First-principles data

r2SCAN predicts that tetragonal CoGeOs₂ in #140 has a total spin moment of 0.00 μB per formula unit. r2SCAN+U predicts that tetragonal BaO₁₂Ti₆ in #87 (remark: the magnetic order is undecided) has a total magnetic moment of 2.00 μB per formula unit. PBE predicts that rhombohedral Li₃Si in #166 has a total spin moment per formula unit of 0.00 μB. PBEsol+SOC predicts that tetragonal CrMn₇ in #139 (remark: doubtful; another spin order may be lower) has a net magnetic moment of 8.31 μB/formula unit.